Computed values

We ran rev-vdW-DF2 on SrAuSn₂Si in I4mm, tetragonal and found that its unit-cell volume is 254.8 Å³, its number of formula units Z is 2 and its volume per atom is 25.48 Å³.

When YPt2Ge in Pnma is calculated with r²SCAN+rVV10, the unit-cell volume is 288.6 Å³ and the number of formula units Z is 4.

We ran MACE-MPA-0 (machine-learned potential) on GeSnO₃ in Amm2, orthorhombic and found that its volume of the conventional unit cell is 139.0 Å³ and its number of formula units Z is 2.

When Cs₃KNa₂P₃H₃ in R3, rhombohedral is calculated with PET-MAD-S 1.6+D3(BJ) (machine-learned potential), the unit cell volume (hexagonal axes, Z = 3) is 985.3 Å³.

We ran DFT (r2SCAN) on PtNiSn₂ in P4mm, tetragonal and found that its unit-cell volume (4 atoms) is 72.90 Å³.

We ran DFT (r2SCAN) on PtNiGeSi in Pmn2₁, orthorhombic and found that its unit cell volume (Z = 2) is 114.3 Å³.

When A-type Sc₂O₃ is calculated with DFT (r2SCAN), the conventional cell volume is 54.95 Å³ and the number of atoms in the cell is 5.

When CsTlRhCl6 in P312 is calculated with r²SCAN+rVV10, the cell volume is 300.7 Å³ and the number of atoms in the cell is 9.

When rock-salt ZrS is calculated with DFT (r2SCAN), the unit cell volume is 142.6 Å³ and the number of atoms in the cell is 8.

When Mg₂InNbO₆ in R3, rhombohedral is calculated with DFT (LDA), the unit-cell volume (hexagonal axes, Z = 3) is 326.3 Å³.

When La₂NiZnSb₄ in P-4m2, tetragonal is calculated with PET-OMat-S (machine-learned potential), the unit-cell volume (Z = 1) is 200.8 Å³.

We ran r²SCAN+rVV10 on Rb₈FeSb₇S₁₆ in C2, monoclinic and found that its unit-cell volume is 2025 Å³ and its number of atoms in the cell is 64.

We ran DFT (r2SCAN) on Ni₂AlAs in Pmn2₁, orthorhombic and found that its cell volume V (Z = 2) is 105.3 Å³.

We ran r²SCAN0 on BaAg₂SiTe₃Se in Cm, monoclinic and found that its unit cell volume (16 atoms) is 492.1 Å³ and its volume per atom is 30.76 Å³.

When Li₅V₂F₁₃ in C2/m, monoclinic is calculated with PBE+U, the cell volume is 423.2 Å³ and the number of formula units Z is 2.

When Cd₂Ga₂Se₅ in P2₁, monoclinic is calculated with r²SCAN+rVV10, the unit-cell volume (18 atoms) is 463.3 Å³ and the volume per atom is 25.74 Å³.

When Ru₅Pt in Pmmn, orthorhombic is calculated with DFT-PBEsol, the unit cell volume is 163.0 Å³, the number of atoms in the cell is 12 and the volume per atom is 13.58 Å³.

When V2WO6 in P42/mnm is calculated with r²SCAN+U, the unit-cell volume (18 atoms) is 191.9 Å³ and the volume per atom is 10.66 Å³.

We ran revTPSS on CaZrB₄ in P6/mmm, hexagonal and found that its volume of the unit cell is 66.67 Å³, its number of atoms in the cell is 6 and its volume per atom is 11.11 Å³.

When GeSi₂O₆ in C222, orthorhombic is calculated with DFT (r2SCAN), the unit-cell volume (18 atoms) is 263.2 Å³.

We ran PET-OMat-S (machine-learned potential) on SrZnBiSb in I4/mmm, tetragonal and found that its unit cell volume (Z = 4) is 467.0 Å³.

When AcLaTl₂Se₄ in P2/m, monoclinic is calculated with DFT-PBEsol, the unit cell volume (8 atoms) is 254.8 Å³ and the volume per atom is 31.86 Å³.

When Mn3ZnC in Pm-3m is calculated with DFT (r2SCAN), the unit cell volume (Z = 1) is 62.60 Å³.

We ran r²SCAN+U on MnCr₂WO₈ in Immm, orthorhombic and found that its unit cell volume (24 atoms) is 242.9 Å³.

When La₃RhNi₂Sn₃ in P-62m, hexagonal is calculated with DFT (r2SCAN), the volume of the conventional unit cell is 202.6 Å³ and the number of atoms in the cell is 9.

We ran rev-vdW-DF2 on InNH2 in P3m1 and found that its volume of the unit cell is 52.55 Å³ and its number of atoms in the cell is 4.

When CsKPH in P3m1, trigonal is calculated with hybrid DFT (HSE06), the volume of the unit cell (4 atoms) is 132.0 Å³.

We ran hybrid DFT (HSE06) on Ni₂PdS₄ in Cmmm, orthorhombic and found that its unit-cell volume is 217.2 Å³ and its number of atoms in the cell is 14.

When Sc4Pt2AuAg in R-3m is calculated with MACE-MPA-0 (machine-learned potential), the cell volume (hexagonal axes) is 452.3 Å³ and the number of atoms in the cell is 24.

When UCoP₂ in P4/nmm, tetragonal is calculated with PET-OMat-S (machine-learned potential), the unit cell volume (Z = 2) is 125.5 Å³.

When KY₂CuS₄ in Cmcm, orthorhombic is calculated with PET-OMAD-S (machine-learned potential), the unit cell volume (Z = 4) is 702.6 Å³ and the volume per atom is 21.96 Å³.

We ran PBE0 on CsCO₂F in Cm, monoclinic and found that its unit cell volume (10 atoms) is 218.4 Å³.